First-principles data

crystal & symmetry & case & theory & remark & result \\
\hline
tetragonal Ag$_2$HgSiSe$_4$ & I$\bar{4}$2m, #121 & - & an optimally tuned hybrid with spin-orbit coupling & - & calculated band gap E$_g$ 1.1 eV \\
monoclinic C$_{16}$H$_{12}$FeN$_8$ & C2/c, #15 & - & r²SCAN+rVV10 shifted to the HSE06 gap & - & refractive index at 589 nm in a direction 47° from the a axis 1.73; RI at 589 nm (along b) 1.95; RI at 589 nm (40° from the c axis) 2.11 \\
cubic NbCoSn & F$\bar{4}$3m, #216 & - & HSE06 with spin–orbit coupling & - & S (undoped, τ ∝ 1/DOS, 900 K) -584 μV/K \\
monoclinic POCl$_2$F & P2$_1$/c, #14 & - & r²SCAN+rVV10 & - & F-site V$_{zz}$ 17.5 ×10²¹ V/m²; asymmetry parameter of the electric field gradient at F 0.06 \\
hexagonal GdCuSn & P6$_3$mc, #186 & - & r2SCAN meta-GGA & - & Gd 5d electron count per atom (filled states) 2.3; barycentre of the filled part of the Gd 5d band referenced to the Fermi energy -2.57 eV; Gd 4f electron count per atom (filled states) 7.0; barycentre of the filled part of the Gd 4f band referenced to the Fermi energy -5.63 eV; Cu 3d electron count per atom (filled states) 9.7; barycentre of the filled part of the Cu 3d band referenced to the Fermi energy -3.28 eV \\
C8H6CrO4 & P-1 & - & rVV10 & - & calculated minimum direct band gap 2.730 eV \\
PtIr2O6 & P42/mnm & (111) surface & r2SCAN meta-GGA & - & E$_{surf}$ 1.8 J/m^2 \\
Ag2MnFe2(PO4)3 & C2/c & - & r²SCAN+U shifted to the HSE06 gap & - & static index of refraction (electronic only) 2.15; high-frequency relative permittivity 4.62; refractive index n (λ = 589 nm) 1.75; static electronic birefringence 0.457; birefringence at 589 nm 0.323; lowest photon energy with direct absorption coefficient α$_{dir}$ ≥ 1 μm⁻¹ 1.11 eV \\
monoclinic ZnSiP & C2/m, #12 & - & HSE06 hybrid DFT & - & calculated E$_g$^dir 0.84 eV; calculated E$_{gap}$ with SO coupling 0.37 eV; calculated spin-orbit-corrected direct band-gap energy 0.83 eV \\
Sb$_{14}$Se$_{15}$Si$_{10}$Te$_{61}$ glass & - & - & r²SCAN+rVV10 & a learned potential made the glass & c$_v$ (harmonic, 100 K) 0.177 J/(g K); c$_v$ (harmonic, 150 K) 0.198 J/(g K); c$_v$ (harmonic, 200 K) 0.208 J/(g K); c$_v$ (harmonic, 250 K) 0.214 J/(g K); c$_v$ (harmonic, 300 K) 0.218 J/(g K); c$_v$ (harmonic, 400 K) 0.222 J/(g K) \\
SrNiSi3 & I4mm & Al substituting for Si (5-fold site), 1 in 27 & optB88-vdW & - & electronic density of states near the Fermi level (within about 0.4 eV) 0.334 states/eV per atom \\
orthorhombic Zr$_3$O$_3$N$_2$ & Cmcm, #63 & Dy replacing Zr (Dy$_{Zr}$), 4c (0, 0.19, 0.25) & r²SCAN with HSE06 band edges & further charges may be stable & number of unpaired electrons outside 4f shells in charge state 0 1; number of unpaired electrons outside 4f shells in charge state -1 0.00 \\
monoclinic CsCu$_2$TcCl$_8$ & C2/m, #12 & - & r²SCAN+rVV10 & - & enthalpy of formation -1.1 eV atom⁻¹ \\
cubic YMgIr$_4$ & F$\bar{4}$3m, #216 & - & r2SCAN meta-GGA & - & enthalpy of formation -0.6 eV atom⁻¹ \\
orthorhombic Sr$_2$PaO$_4$ & Pbam, #55 & - & HSE06 hybrid DFT & - & calculated band gap E$_g$ 1.2 eV \\
cubic BaCd & Pm$\bar{3}$m, #221 & - & r2SCAN meta-GGA & - & ρ 5.45 g/cc; formation energy with respect to competing phases -24 meV atom⁻¹; crystal binding energy relative to isolated atoms 1.90 eV atom⁻¹; total DOS at the Fermi energy 0.71 per eV per atom \\